Crystal & Symmetry & System & Theory & Calculated band gap E$_{g}$ [eV] \\
\hline
BaPtAuBi$_{2}$ & - & (100) film, slab thickness of about 10 Å, indexed in the ordered cell, Bi atoms nearest the surface replaced with Sb & HSE12 & 0.0 \\
Mn$_{2}$GeS$_{4}$ & Pnma, orthorhombic & - & HSE06 hybrid DFT & 2.2 \\